First-principles data

compound & space group & theory & real part of the dielectric function at 633 nm & absorptive part ε$_{2}$ of the complex permittivity for 633 nm light \\
\hline
AgCu$_{2}$TeS & P2$_{1}$/m, no. 11 & r²SCAN & 4.2 & 1.3 \\
Mg$_{2}$RhZn$_{3}$ & R$\bar{3}$m, no. 166 & r²SCAN & -3.8 & 18 \\
SrPd2In2 & I4/mmm & r²SCAN & -13 & 7.7 \\
La2GaAs & Cmcm & r2SCAN+rVV10 & 8.3 & 12 \\
Mg2Rh5SiB2 & P4/mbm & r²SCAN & 4.2 & 17 \\
Ta2CAs & P63/mmc & r²SCAN & 0.04 & 22 \\
Ni3Bi2Se2 & R-3m & r²SCAN & 0.76 & 26 \\
TiAsSe$_{4}$ & C2/m, no. 12 & r2SCAN+rVV10 & 6.4 & 9.6 \\